Formula  Symmetry  Functional  Remark  Unit cell volume [Å³]  Number of atoms in the cell
cubic NbCo$_4$Ag intermetallic  No. 216  r2SCAN  doubtful  308.7  24